Magnéli phase V5O9, on the r2SCAN+U structure; PBEsol with its own U and V; spin moment of vanadium 1.51 Bohr magnetons